At the DFT-PBEsol level, CsNa₂CuO₂ (space group Fmmm, no. 69) (remark: doubtful: it relaxed to a cell whose proportions differ from the given one's by over 8%) shows a unit cell volume (24 atoms) of 421.4 Å³. According to DFT-PBEsol, Fe2PtPd (space group Pmmm) has a unit cell volume of 53.27 Å³ and a number of formula units Z of 1.